Calculated properties

## c-zirconium(IV) nitride, ion: Cu, by: interstitial, directions: 1
a learned potential (on structures that it relaxed and DFT didn't) results
migration barrier for interstitial Cu along the easiest path, by a learned potential: 1.68 eV